First-principles data

orthorhombic Ti<sub>3</sub>SiO (space group Cmcm)
functional: phonons alone in PBEsol, at 300 K
300 K mean free path of conduction electrons: 5.4 nm